Calculated properties

When HfN (Fm-3m) is measured, the resistivity is 33 μΩ cm (fcc). Calculations on rock-salt HfN (Fm-3m, #225) (spin-orbit: if heavy) with the Boltzmann equation for a metal (on r2SCAN's electron-phonon coupling, with PBEsol's spin-orbit correction) yield a phonon-limited electrical resistivity at 300 K of 16.33 μΩ·cm, a minimum over directions of the phonon-limited resistivity ρ at 300 K (r2SCAN, with SOC correction if any) of 16.33 μΩ·cm, a resistivity along the most resistive direction divided by that along the least resistive (r²SCAN, any spin-orbit correction included) of 1.00, an electronic mean free path ℓ at T = 300 K from r²SCAN, with any spin–orbit coupling correction included of 4.3 nm, a r2SCAN Drude scattering time τ of electrons at 300 K, including any SOC correction of 3.6 fs and a r2SCAN resistivity of a square wire of width 8 nm at 300 K, including any spin-orbit correction of 22.7 μΩ·cm.